* Ca$_2$GaN [No. 63]: r²SCAN shear modulus 34.3 GPa, Young's modulus 84.2 GPa, Poisson ratio 0.23, density 3.35 g/cm³, hydrostatic bulk modulus 49.6 GPa, universal anisotropy index 0.31
* In$_2$KNaPb$_3$Th [No. 25]: r²SCAN shear modulus 19 GPa, Young's modulus 49 GPa
* Cu$_8$Mg$_3$Y [No. 160]: r²SCAN shear modulus 37.4 GPa, Young's modulus 99.9 GPa, Poisson ratio 0.34, density 6.30 g/cm³, hydrostatic bulk modulus 102 GPa, universal anisotropy index 0.46
* Ba$_2$NiZn$_4$ [No. 139]: r²SCAN shear modulus 13.6 GPa, Young's modulus 36.2 GPa, Poisson ratio 0.33, density 5.23 g/cm³, hydrostatic bulk modulus 35.7 GPa, universal anisotropy index 6.8
* Ca$_3$MgSr [No. 221]: r²SCAN shear modulus 5.9 GPa, Young's modulus 15.8 GPa, Poisson ratio 0.35, density 1.88 g/cm³, hydrostatic bulk modulus 17.8 GPa, universal anisotropy index 3.1
* Al$_6$PdZn$_2$ [No. 71]: r²SCAN shear modulus 50.0 GPa, Young's modulus 127 GPa, Poisson ratio 0.27, density 4.30 g/cm³, hydrostatic bulk modulus 93.1 GPa, universal anisotropy index 0.61
* In$_2$Mn$_2$O$_7$ [No. 227]: r²SCAN shear modulus 109 GPa, Young's modulus 281 GPa
* CaSb$_4$Te$_4$ [No. 164]: r²SCAN+rVV10 shear modulus 22 GPa, Young's modulus 55 GPa
* Gd$_3$I$_3$Si [No. 214]: r²SCAN+rVV10 shear modulus 24.7 GPa, Young's modulus 60.6 GPa, Poisson ratio 0.23, density 6.58 g/cm³, hydrostatic bulk modulus 36.8 GPa, universal anisotropy index 0.75
* Al$_4$Ti$_2$Zr$_3$ [No. 12]: r²SCAN shear modulus 66.5 GPa, Young's modulus 165 GPa, Poisson ratio 0.24, density 4.69 g/cm³, hydrostatic bulk modulus 105 GPa, universal anisotropy index 0.62
* Ag$_2$InSnSr [No. 44]: r²SCAN shear modulus 16.5 GPa, Young's modulus 44.8 GPa, Poisson ratio 0.36, density 6.96 g/cm³, hydrostatic bulk modulus 53.0 GPa, universal anisotropy index 0.63
* TaReO6 [P21]: r²SCAN shear modulus 58 GPa, Young's modulus 115 GPa